{"formula": "Ca₃NiZn₃", "sg": "#12", "xc": "r²SCAN", "energy above hull [meV/atom]": 11, "cohesive energy [eV/atom]": 2.43, "states at Fermi level [per eV per atom]": 0.60, "unenhanced Sommerfeld coefficient [mJ/(mol K²)]": 9.94, "density [g/cm³]": 3.89}